We ran r²SCAN+rVV10 with HSE06 band edges on As on Se's site in PdSe2 (P21/c) (in the growth that favours it most) (remark: further charges may be stable) and found that its charge-state -1 formation energy (EF at the VB maximum) is 1.25 eV.

When N_{Se} in RhSbSe (P2₁3) (at the allowed chemical potentials that minimize its formation energy) is calculated with r²SCAN with HSE06 band edges, the charge-state +1 formation energy (EF at the VB maximum) is 3.79 eV, the charge-state 0 formation energy (EF at the VB maximum) is 3.98 eV and the charge-state -1 formation energy (EF at the VB maximum) is 4.53 eV.

When O vacancy in Te2SO7 (Pmn21) (site 2a at 0 0.06 0.91, in the growth that favours it most) is calculated with r²SCAN+rVV10 with HSE06 band edges (remark: further charges may be stable; The perfect crystal gains by a distortion that a defect or a carrier set off in another calculation, so it is probably unstable at 0 K, and these numbers are for the undistorted form), the charge-state +2 formation energy (EF at the VB maximum) is -2.26 eV, the charge-state +1 formation energy (EF at the VB maximum) is -0.24 eV and the charge-state 0 formation energy (EF at the VB maximum) is 1.19 eV.

We ran r²SCAN+rVV10 with HSE06 band edges on Al_{Be} in Cd₄BeSe₅ (I4̄) (at the allowed chemical potentials that minimize its formation energy) and found that its charge-state +1 formation energy (EF at the VB maximum) is -1.63 eV and its charge-state 0 formation energy (EF at the VB maximum) is 0.32 eV.

When V_{P} in Ba₂MgGa₂P₄ (C2/m) (4i, frac. coords. 0.48 0 0.23, growth conditions minimizing the defect's E_form) is calculated with r²SCAN with HSE06 band edges (remark: further charges may be stable), the charge-state +3 formation energy (EF at the VB maximum) is -0.78 eV and the charge-state +1 formation energy (EF at the VB maximum) is -0.14 eV.

When B on S's site in Tl3BS3 (P21/m) (site 4f at 0.25 0.59 0.18, in the growth that favours it most) is calculated with r²SCAN with HSE06 band edges, the charge-state +3 formation energy (EF at the VB maximum) is 2.18 eV, the charge-state +2 formation energy (EF at the VB maximum) is 2.56 eV and the charge-state +1 formation energy (EF at the VB maximum) is 2.84 eV.

When P_{Se} in CsAs₂Se₃ (Pnma) (position 8d, fractional coordinates 0.14, 0.01, 0.85, growth limit with the lowest E_form for this defect) is calculated with r²SCAN+rVV10 with HSE06 band edges, the charge-state +3 formation energy (EF at the VB maximum) is 0.02 eV, the charge-state +2 formation energy (EF at the VB maximum) is 0.73 eV, the charge-state +1 formation energy (EF at the VB maximum) is 0.68 eV, the charge-state 0 formation energy (EF at the VB maximum) is 1.31 eV and the charge-state -1 formation energy (EF at the VB maximum) is 2.19 eV.

When V_{Si} in pectolite (NaCa₂Si₃O₈(OH)) (2i, frac. coords. 0.15 0.55 0.78, growth conditions minimizing the defect's E_form) is calculated with r²SCAN with HSE06 band edges, the charge-state -4 formation energy (EF at the VB maximum) is 19.27 eV.

We ran r²SCAN+rVV10 with HSE06 band edges on N on Se's site in monoclinic As2Se3 (P21/c) (site 4e at 0.13 0.62 0.6, in the growth that favours it most) (remark: further charges may be stable) and found that its charge-state +1 formation energy (EF at the VB maximum) is 2.44 eV and its charge-state -1 formation energy (EF at the VB maximum) is 3.29 eV.

When Ge_{Sb} in Ca₂Sb (I4/mmm) (at the allowed chemical potentials that minimize its formation energy) is calculated with r²SCAN+rVV10 with HSE06 band edges (remark: further charges may be stable), the charge-state -1 formation energy (EF at the VB maximum) is 0.82 eV.

When S_{Ge} in germanium disulphide (GeS₂) (I4̄2d) (at the allowed chemical potentials that minimize its formation energy) is calculated with r²SCAN with HSE06 band edges, the charge-state +2 formation energy (EF at the VB maximum) is 0.81 eV, the charge-state +1 formation energy (EF at the VB maximum) is 1.35 eV, the charge-state 0 formation energy (EF at the VB maximum) is 2.42 eV, the charge-state -1 formation energy (EF at the VB maximum) is 4.59 eV and the charge-state -2 formation energy (EF at the VB maximum) is 7.04 eV.

We ran r²SCAN with HSE06 band edges on Vac_{V} in TaVO₅ (P2₁/c) (4e site at (0.15, 0.74, 0.56), most favorable growth conditions for the defect) and found that its charge-state +2 formation energy (EF at the VB maximum) is 2.09 eV, its charge-state 0 formation energy (EF at the VB maximum) is 6.33 eV, its charge-state -1 formation energy (EF at the VB maximum) is 8.48 eV, its charge-state -2 formation energy (EF at the VB maximum) is 11.55 eV and its charge-state -3 formation energy (EF at the VB maximum) is 14.01 eV.

When Ni_{Cu} in Cu₂CdSiTe₂Se₂ (Fmm2) (at the allowed chemical potentials that minimize its formation energy) is calculated with r²SCAN+rVV10 with HSE06 band edges, the charge-state +1 formation energy (EF at the VB maximum) is 0.63 eV, the charge-state 0 formation energy (EF at the VB maximum) is 1.12 eV and the charge-state -1 formation energy (EF at the VB maximum) is 2.35 eV.

When V_{Sb} in SbS₂ (C2/m) (at the allowed chemical potentials that minimize its formation energy) is calculated with r²SCAN+rVV10 with HSE06 band edges (remark: further charges may be stable), the charge-state 0 formation energy (EF at the VB maximum) is 1.75 eV and the charge-state -1 formation energy (EF at the VB maximum) is 1.91 eV.

When V_{Na} in Na₂PtSe₂ (Cmc2₁) (Wyckoff site 4a, (x, y, z) = (0, 0.33, 0.23), atomic chemical potentials minimizing the defect formation energy) is calculated with r²SCAN with HSE06 band edges (remark: further charges may be stable), the charge-state -1 formation energy (EF at the VB maximum) is 1.22 eV.

When Oᵢ in ordered Hf₀.₇₅Ti₀.₂₅O₂ (P1̄) (at the allowed chemical potentials that minimize its formation energy) is calculated with r²SCAN with HSE06 band edges, the charge-state +1 formation energy (EF at the VB maximum) is 1.76 eV, the charge-state 0 formation energy (EF at the VB maximum) is 2.89 eV, the charge-state -1 formation energy (EF at the VB maximum) is 5.34 eV and the charge-state -2 formation energy (EF at the VB maximum) is 7.31 eV.